{"formula": "Ca2AgGa7", "sg": "#115", "xc": "r2SCAN", "absorption of a small sphere in water (400 to 700 nm) [μm²/μm³]": 11, "absorption of a small sphere in water (700 to 1350 nm) [μm²/μm³]": 5.2}
{"formula": "YSc2AgC", "sg": "#123", "xc": "r2SCAN", "shear modulus [GPa]": 58.7, "Young's modulus [GPa]": 145, "Poisson ratio": 0.24, "density [g/cm³]": 4.96, "hydrostatic bulk modulus [GPa]": 92.2, "universal anisotropy index": 0.21}
{"formula": "AgNiCoO4", "sg": "#11", "xc": "HSE06", "calculated least direct gap [eV]": 1.86}
{"formula": "La8Ir3PtAu4", "sg": "#166", "xc": "r2SCAN", "wavelength (dip in reflectance) [nm]": 480, "reflectance (dip in reflectance) [%]": 31}
{"formula": "Cr4Ru", "sg": "#87", "xc": "PBEsol+DMFT", "largest lasting moment of a d shell in the paramagnet [μB]": 0.239, "largest instantaneous moment of a d shell [μB]": 1.973, "mass enhancement of the quasiparticles": 1.287}
{"formula": "Sc4C5", "sg": "Pbam", "case": "(100) surface, ending in Sc over C", "xc": "r2SCAN", "work function [eV]": 3.69}
{"formula": "AlB2P2As", "sg": "#5", "case": "(100)-oriented surface, t_film = 5.1 Å", "xc": "HSE06", "surface electron affinity [eV]": 4.69}
{"formula": "Cu(100)/AgTcO4(001) stack", "xc": "r2SCAN+rVV10", "shortest distance across [Å]": 1.91, "interface dipole [eV]": -1.11}
{"formula": "beta-KBiP2Se6", "xc": "HSE06", "calculated least direct gap [eV]": 2.64, "calculated band gap with spin-orbit coupling [eV]": 1.79, "calculated least direct gap with spin-orbit coupling [eV]": 1.88}
{"formula": "CGe9Si2", "sg": "#156", "xc": "PET-MAD-S 1.6 (machine-learned potential)", "lowest optical phonon at the zone centre (negative if imaginary) [cm⁻¹]": 43.75}
{"formula": "IrO2(110)/CuPN2(101) stack", "xc": "r2SCAN+rVV10", "remark": "this method failed a lab check: work of separation", "work of separation [J/m²]": 1.39}
{"formula": "Th3Si2", "sg": "#127", "xc": "r2SCAN, for the best-conducting or the mean polarisation", "remark": "above a zero of ε1 at 1.00 eV that is too damped to count", "energy of the lowest plasmon for the best-conducting or the mean polarisation [eV]": 14.70}
{"formula": "Pd2ScO4", "sg": "#88", "xc": "HSE06", "calculated band gap [eV]": 0.00}
{"formula": "Cu2CdSiS4", "sg": "#121", "xc": "r2SCAN", "hole mass (in the ab plane) [m_e]": 1.1, "hole mass (along c) [m_e]": 1.2}
{"formula": "MgTiAs2O6", "sg": "#156", "xc": "r2SCAN", "electronic permittivity": 4.35, "lowest optical vibration at Γ [cm⁻¹]": 103, "highest vibration at Γ, with the longitudinal shift [cm⁻¹]": 882}
{"formula": "NbPd9In2", "sg": "#123", "xc": "r2SCAN", "nearest neighbours (Nb–Pd) [Å]": 2.74, "nearest neighbours (Pd–Pd) [Å]": 2.74, "nearest neighbours (Pd–In) [Å]": 2.80}
{"formula": "bismuth metasilicate (Bi2SiO5)", "sg": "#15", "case": "holes", "xc": "r2SCAN with spin–orbit coupling", "remark": "The holes are so heavy that they may hop rather than move in bands, which the calculation assumes", "Seebeck coefficient at 900 K (doping 1e+18 per cm³) [μV/K]": 825, "Seebeck coefficient at 900 K (doping 1e+19 per cm³) [μV/K]": 627, "Seebeck coefficient at 900 K (doping 1e+20 per cm³) [μV/K]": 429, "Seebeck coefficient at 900 K (doping 1e+21 per cm³) [μV/K]": 230}
{"formula": "TbCu4In", "sg": "#216", "case": "holes", "xc": "HSE06", "highest power factor over relaxation time (300 K) [×10¹⁰ W/(m K² s)]": 52, "highest power factor over relaxation time (600 K) [×10¹⁰ W/(m K² s)]": 150, "highest power factor over relaxation time (900 K) [×10¹⁰ W/(m K² s)]": 230}
{"formula": "Fm-3m Co(111) on R-3m BaGeF6(11-20)", "xc": "r2SCAN+rVV10", "remark": "this method failed a lab check: work of separation", "work of separation [J/m²]": 0.40}
{"formula": "Al4SbP3", "sg": "#4", "xc": "r2SCAN+D3(BJ)-ATM", "volume [Å³ per atom]": 20.5}
{"formula": "Cs3Cr2SnCl9", "sg": "C2", "xc": "r2SCAN+U+rVV10", "magnetisation [T]": 0.22}
{"formula": "Al4P3As", "sg": "P-4m2", "xc": "GFN1-xTB (tight binding)", "remark": "without LO-TO splitting", "highest zone-center phonon frequency [cm⁻¹]": 420}
{"formula": "AlAs0.3125Sb0.6875/AlP0.5Sb0.5 on AlP0.5Sb0.5(001)", "xc": "HSE06 with spin–orbit coupling", "hole barrier from the first layer into the second [eV]": 0.436, "calculated first layer's gap [eV]": 1.209, "calculated second layer's gap [eV]": 1.460}
{"formula": "BaO(100)/BaF2(111) stack", "xc": "r2SCAN+rVV10", "work of separation [J/m²]": 0.481, "shortest distance across [Å]": 2.69, "interface dipole [eV]": -0.472}